First-principles data

HfZr2TiN4 (P4/mmm) / DFT-PBE / unit cell volume: 92.00 Å³ / number of formula units Z: 1
NiO$_2$ (P6$_3$mc) / r²SCAN+D3(BJ) / unit cell volume (Z = 2): 58.53 Å³ / volume per atom: 9.754 Å³
Ge3Sn (C2/m) / PET-MAD-S 1.6 (machine-learned potential) / unit cell volume: 418.5 Å³ / number of atoms in the cell: 16
Mg2CoAg (P4/mmm) / DFT (LDA) / unit cell volume: 58.86 Å³ / number of atoms in the cell: 4
CsSr$_2$AsCl$_2$ (P$\bar{6}$m2) / MACE-MPA-0 (machine-learned potential) / unit cell volume: 212.3 Å³ / number of atoms in the cell: 6
C6H18Cl2N2Pd (C2/m) / rVV10 / unit cell volume (58 atoms): 542.4 Å³
Mg$_3$GeN$_3$ (R$\bar{3}$) / PET-MAD-S 1.6 (machine-learned potential) / unit cell volume (hexagonal axes, Z = 6): 552.3 Å³
CsKLi2Te2 (P4mm) / AM05 / unit cell volume: 199.7 Å³ / number of formula units Z: 1
beta-BaZrF$_6$ / r²SCAN+rVV10 / unit cell volume: 468.2 Å³ / number of atoms in the cell: 32
AgAlSeS (Cc) / HSEsol / unit cell volume: 356.2 Å³ / number of atoms in the cell: 16 / volume per atom: 22.26 Å³
ZrTi$_2$GeO$_8$ (Cm) / DFT-PBEsol / unit cell volume (24 atoms): 285.6 Å³
Mn$_3$PtPdNi$_7$ (Pmmm) / SevenNet-l3i5 (machine-learned potential) / unit cell volume: 145.9 Å³ / number of atoms in the cell: 12
Mg$_4$Ga$_2$O$_7$ (P6$_3$/mmc) / DFT-PBEsol / unit cell volume (26 atoms): 292.3 Å³
CuSc$_3$O$_6$ (R$\bar{3}$) / DFT-r2SCAN / unit cell volume (hexagonal axes, Z = 6): 678.6 Å³
Ag$_4$Cu (Pmmm) / EAM (force field) / unit cell volume: 161.2 Å³ / number of atoms in the cell: 10
SnCo$_3$Ge$_2$ (P6/mmm) / DFT-HSE06 / unit cell volume: 84.47 Å³ / number of atoms in the cell: 6